Calculated properties

formula; symmetry; system; functional; remark; result; measured
PtCu6; R-3m; neutral Pt antisite on the Cu site (site 2 of 3), 28-atom cell, Cu-rich; HSE06; doubtful: it includes the strain energy of another functional's geometry; formation energy E_f 0.50 eV; -
Ba2Mg(OH)6; P21/c; -; r²SCAN; -; "energy above hull (E_hull) 0.0 meV per atom; cohesive energy (E_coh) 4.38 eV/atom; D_calc 4.26 g cm⁻³"; -
ZrSnS4; C2/m; -; BEEF-vdW; doubtful: it includes the strain energy of another functional's geometry; E_form -0.96 eV/atom; -
KBiTiO4; P21/c; -; r²SCAN; -; "nearest-neighbour bond length d(Ti–O) 1.73 angstrom; nearest-neighbour bond length d(Bi–O) 2.21 angstrom; nearest-neighbour bond length d(K–O) 2.73 angstrom"; -
UPtSn; P-62m; +1% uniaxial strain along [1-100]; GGA-PBEsol; -; mean transverse strain ε_trans -0.366 %; -
Cu3Au-type TiIr3; -; at 10 GPa; CHGNet 0.3.0 (machine-learned potential); -; lowest zone-center optical phonon frequency (negative if imaginary) 79.62 cm⁻¹; -
Sc3Se3S; I4132; -; r²SCAN; -; "optical reflectivity R at 450 nm 32 %; optical reflectivity R at 550 nm 33 %; optical reflectivity R at 633 nm 23 %; optical reflectivity R at 650 nm 21 %"; -
C14H12BBrF4O2; P-1; -; HSE06; -; calculated band gap 4.75 eV; -
W5Mo; Cmmm; (112) surface; r2SCAN+rVV10; -; surface energy per unit area 4.01 J/m^2; -
NdOCl; P4/nmm; at 600 K; r²SCAN; -; "cubic force at classical thermal amplitudes (% of harmonic) 20; Γ_4ph as a percentage of Γ_total for heat-carrying phonons 16; percentage contribution of tunneling to thermal conductivity 7"; -
B20 OsSi; -; on the r2SCAN structure; HSE06 with spin-orbit coupling; -; calculated min. direct gap 0.82 eV; band gap = 0.34 eV (cubic)
NaBaP3O9; P212121; O vacancy defect, site 4a at 0.18 0.69 0.13; DD-RSH-CAM; further charges may be stable; "charge-state transition level (0/2+) referenced to the VBM 4.82 eV; charge-state transition level (0/2+) under the CBM 5.61 eV"; -